Computed values

DFT (r2SCAN) run on Ca3Hf3WN8 (R-3m, #166) finished: valence-band hole effective mass within the ab plane = 0.40 m_e, c-axis hole effective mass = 2.1 m_e
r2SCAN+rVV10 run on C3H6ClNO (P2_1/c, #14) finished: hole eff. mass (2° from [101]) = 5.7 m_e, hole effective mass along [010] = 7.6 m_e, hole eff. mass (21° from [10−1]) = 22 m_e